First-principles data

According to HSE, the Vac(Ge)–Sn(Ge) pair in zinc-blende Si0.5Ge0.5 (long-range-ordered alloy) (remark: Sn_Ge–v_Ge(-1) can rearrange into a lower defect) has a total magnetic moment in charge state -1 of 1 μB. According to HSE, the F(i)–Al(Ga) pair in InGaZnO4 (P2/m) (long-range-ordered alloy) (remark: Al_Ga–F_i(+1) can rearrange into a lower defect; Al_Ga–F_i can rearrange into a lower defect) has a total magnetic moment in charge state +1 of 2 μB. At the HSE level, the Mg(Al)–Mg(Al) pair in rhombohedral LaAlO3 (remark: a level of Mg_Al–Mg_Al may be missing) shows a total magnetic moment in charge state -2 of 0 μB. According to HSE, the H(i)–Vac(Si) pair in Si has a total magnetic moment in charge state +1 of 0 μB and a total magnetic moment in charge state 0 of 1 μB. According to HSE, the O(i)–Nb(Zr) pair in monoclinic ZrO2 (remark: Nb_Zr–O_i(-3) is lower with its parts further apart; the host may rearrange around Nb_Zr–O_i(-3)) has a total magnetic moment in charge state -3 of 2 μB. At the HSE level, the Se(As)–S(As) pair in GaAs shows a total magnetic moment in charge state +2 of 0 μB. According to HSE, the Li(i)–Vac(Si) pair in α-quartz SiO2 (P3221) has a total magnetic moment in charge state -2 of 1 μB. At the HSE level, the O(N)–Ca(Al) pair in AlN shows a total magnetic moment in charge state +1 of 1 μB and a total magnetic moment in charge state 0 of 0 μB. At the HSE level, the Vac(O)–Y(Ge) pair in α-quartz GeO2 (remark: the host may rearrange around Y_Ge–v_O(-1)) shows a total magnetic moment in charge state -1 of 0 μB. According to HSE, the H(i)–Sb(Ge) pair in Ge has a total magnetic moment in charge state 0 of 0 μB. At the HSE level, Vac(Ga) in GaN (remark: another spin is within 0.1 eV) shows a total magnetic moment in charge state +1 of 0 μB and a total magnetic moment in charge state 0 of 3 μB. According to HSE, the Vac(C)–N(C) pair in C (Fd-3m) has a total magnetic moment in charge state +1 of 0 μB, a total magnetic moment in charge state 0 of 1 μB, a total magnetic moment in charge state -1 of 2 μB and a total magnetic moment in charge state -2 of 1 μB. According to HSE, the Vac(Y)–Ge(Y) pair in cubic Y2O3 (remark: the host may rearrange around Ge_Y–v_Y(+1)) has a total magnetic moment in charge state +1 of 1 μB. At the HSE level, the Vac(Al)–Zn(Al) pair in sapphire (Al2O3) (remark: Zn_Al–v_Al can rearrange into a lower defect; another spin is within 0.1 eV) shows a total magnetic moment in charge state -1 of 3 μB. At the HSE level, the Vac(B)–Be(B) pair in cubic BN (remark: Be_B–v_B(-3) may not be converged; Be_B–v_B can rearrange into a lower defect) shows a total magnetic moment in charge state -3 of 1 μB. At the HSE level, the Ga(Cd)–As(Te) pair in CdTe shows a total magnetic moment in charge state 0 of 0 μB. According to HSE, N on O's site in HfSiO4 (I41/amd) (remark: another spin is within 0.1 eV) has a total magnetic moment in charge state +1 of 0 μB. At the HSE level, O(i) in hexagonal La2O3 (P-3m1) shows a total magnetic moment in charge state 0 of 0 μB and a total magnetic moment in charge state -2 of 0 μB. According to HSE, the Vac(O)–Ta(Sn) pair in rutile SnO2 (P42/mnm) has a total magnetic moment in charge state +3 of 0 μB and a total magnetic moment in charge state +1 of 0 μB. According to HSE, the Vac(Ga)–In(Ga) pair in beta-Ga2O3 (remark: In_Ga–v_Ga(-3) may not be converged; In_Ga–v_Ga can rearrange into a lower defect) has a total magnetic moment in charge state -3 of 0 μB. According to HSE, Mg on Si's site next to interstitial O in beta-Si3N4 (P63/m) (remark: Mg_Si–O_i can rearrange into a lower defect) has a total magnetic moment in charge state -1 of 1 μB and a total magnetic moment in charge state -2 of 0 μB. At the HSE level, the Vac(Ga)–Zn(Ga) pair in GaSb shows a total magnetic moment in charge state -3 of 1 μB and a total magnetic moment in charge state -4 of 0 μB. At the HSE level, the F(i)–O(F) pair in CaF2 (Fm-3m) shows a total magnetic moment in charge state -1 of 1 μB. According to HSE, the Si(Hf)–Mg(Hf) pair in monoclinic HfO2 (P21/c) (remark: the host may rearrange around Mg_Hf–Si_Hf(0)) has a total magnetic moment in charge state 0 of 0 μB.